Calculated properties

RbCeCdSe3 in Cmcm was studied in r2SCAN+rVV10, where its volume of the conventional unit cell (Z = 4) equals 747.6 Å³.
C20H12As4S4 in C2/c was studied in PET-MAD-S 1.6+D3(BJ) (machine-learned potential), where its cell volume V (160 atoms) equals 2169 Å³ and its volume per atom equals 13.55 Å³.
Within DFT-PBEsol, 2H-AgAlO2 is found to have a unit-cell volume of 87.61 Å³ and a number of formula units Z of 2.
Gd7Pt2Te2 in Imm2 was studied in r2SCAN+rVV10, where its conventional cell volume (22 atoms) equals 612.9 Å³ and its volume per atom equals 27.86 Å³.